First-principles data

Formula & Space group & Case & Theory & Remark & Number of unpaired electrons per defect of charge +2 & Number of unpaired electrons per defect of charge +1 & Number of unpaired electrons per defect of charge 0 \\
\hline
Bi$_4$SiSe$_7$ & P$\bar{3}$m1, No. 164 & selenium-site vacancy, 2d site at (1/3, 2/3, 0.66) & r2SCAN+rVV10 with HSE06 band edges & By its imaginary polar vibration the perfect crystal would distort at 0 K, and these numbers are for the undistorted form & 0.00 & 1 & 0.00 \\